Calculated properties

Calculations on Mg2TaN3 in Cmc21 with SevenNet-l3i5 (machine-learned potential) yield a conventional cell volume of 324.4 Å³ and a number of atoms in the cell of 24.
Calculations on AgGeP3Si in Cm, #8 with r²SCAN+rVV10 yield a volume of the conventional unit cell (12 atoms) of 239.0 Å³ and a volume per atom of 19.92 Å³.
With hybrid DFT (HSE06), we obtain for Ba2FeO3 in Immm, #71 a volume of the unit cell (12 atoms) of 209.3 Å³.
With DFT-PBE, we obtain for HfSi4Ti in F222, #22 a cell volume V of 365.0 Å³ and a number of formula units Z of 4.
Calculations on zinc-blende cadmium(II) oxide with optB88-vdW yield a volume of the unit cell of 135.6 Å³ and a number of formula units Z of 4.
Calculations on wurtzite mercuric selenide in P63mc, #186 with DFT-PBE yield a conventional cell volume (4 atoms) of 123.5 Å³ and a volume per atom of 30.87 Å³.
With DFT (r2SCAN), we obtain for Mg14CrZn in P-6m2 a unit cell volume of 341.6 Å³ and a number of atoms in the cell of 16.
With SCAN+rVV10, we obtain for F6InThTl in P-6, #174 a unit-cell volume (9 atoms) of 152.1 Å³.
With DFT (r2SCAN), we obtain for MnNb2W in P4/mmm, #123 a unit cell volume of 65.00 Å³, a number of formula units Z of 1 and a volume per atom of 16.25 Å³.
With r²SCAN+rVV10, we obtain for HfS4Tl4 in P-1, #2 a conventional cell volume (45 atoms) of 1178 Å³.
With PET-OMAD-S (machine-learned potential), we obtain for PdRh2Al3 in P-3m1 a volume of the unit cell of 80.47 Å³, a number of formula units Z of 1 and a volume per atom of 13.41 Å³.
Calculations on Mg6Ni13Rh3Si7 in R3m, #160 with DFT (r2SCAN) yield a cell volume V (hexagonal axes, 87 atoms) of 1100 Å³.
With DFT (r2SCAN), we obtain for Cu4MgP2 in R-3m, #166 a unit cell volume (hexagonal axes, Z = 3) of 286.9 Å³ and a volume per atom of 13.66 Å³.
With DFT-PBEsol, we obtain for Cu2InO2Se2Y in P4mm, #99 a cell volume (Z = 1) of 127.4 Å³ and a volume per atom of 15.93 Å³.
With DFT (r2SCAN), we obtain for In28LiNi12 in Pm-3m, #221 a cell volume V (Z = 1) of 781.9 Å³.
Calculations on C16H10CdN4O2 in P-1, #2 with r²SCAN+D3(BJ) yield a cell volume (Z = 1) of 330.4 Å³ and a volume per atom of 10.01 Å³.
Calculations on FeFr4Ga3S8 in P1, #1 with r²SCAN+rVV10 yield a unit-cell volume of 498.7 Å³ and a number of formula units Z of 1.
Calculations on Al4InN6Sc in C2/m, #12 with DFT (r2SCAN) yield a cell volume V (Z = 2) of 230.7 Å³.
With DFT (r2SCAN), we obtain for AgCu2Hf in Fm-3m, #225 a unit cell volume (Z = 4) of 241.9 Å³.
Calculations on BeLiSb in F-43m, #216 with DFT (r2SCAN) yield a unit cell volume (Z = 4) of 204.0 Å³.
With DFT (r2SCAN), we obtain for HfTaPtZn in P4mm a unit cell volume of 68.23 Å³ and a number of formula units Z of 1.
With DFT (r2SCAN), we obtain for SrAu2SnS4 in I222 a cell volume V of 413.3 Å³ and a number of atoms in the cell of 16.
With DFT-PBEsol, we obtain for BaHfO6SrZr in P4/nmm, #129 a conventional cell volume of 284.5 Å³ and a number of atoms in the cell of 20.
With SevenNet-0 (machine-learned potential), we obtain for AsPSr3 in Pmmn, #59 a unit cell volume of 327.3 Å³, a number of atoms in the cell of 10 and a volume per atom of 32.73 Å³.